Crystal & Space group & Theory & Result \\
\hline
AsSb & Fm-3m & r2SCAN+D3(BJ) & volume of the unit cell 191.4 Å³; number of formula units Z 4; volume per atom 23.93 Å³ \\
Tl2PdCl3Br & Amm2 & r2SCAN & volume of the unit cell 445.3 Å³; number of atoms in the cell 14; volume per atom 31.81 Å³ \\